Computed values

PBEsol+SOC gives ScPt₂Ag (P4/mmm, tetragonal) a unit cell volume of 65.51 Å³ and a number of formula units Z of 1.
PBEsol predicts that TiWN₂ (P3m1, trigonal) has a unit cell volume of 117.5 Å³ and a number of formula units Z of 3.
r²SCAN+D4 gives SrAlBi₂ (P4/mmm, tetragonal) a unit cell volume (4 atoms) of 116.7 Å³.
PBEsol predicts that WRu6 (I4/mmm) has a unit cell volume (Z = 2) of 192.1 Å³.
MS2 gives zincblende BP a unit cell volume (8 atoms) of 92.83 Å³ and a volume per atom of 11.60 Å³.
r²SCAN+rVV10 gives MgIn₂Cl₄ (C2/m, monoclinic) a unit cell volume of 364.1 Å³, a number of atoms in the cell of 14 and a volume per atom of 26.01 Å³.
r²SCAN+rVV10 gives Fe3Co2Pd (P4/mmm) a unit cell volume of 72.57 Å³ and a number of formula units Z of 1.
GFN1-xTB (tight binding) gives In₂AlGa₃P₄As₂ (C2, monoclinic) a unit cell volume of 564.8 Å³, a number of atoms in the cell of 24 and a volume per atom of 23.53 Å³.
r²SCAN+rVV10 predicts that La₂MgPtO₆ (P2₁/c, monoclinic) has a unit cell volume (Z = 2) of 247.0 Å³.
LDA gives CdZnSnO₄ (Imma, orthorhombic) a unit cell volume of 348.8 Å³, a number of atoms in the cell of 28 and a volume per atom of 12.46 Å³.
vdW-DF-cx gives InAsTe₃ (P2₁/m, monoclinic) a unit cell volume (Z = 2) of 290.9 Å³ and a volume per atom of 29.09 Å³.
PBEsol predicts that WPtRh (I4mm, tetragonal) has a unit cell volume of 87.95 Å³ and a number of atoms in the cell of 6.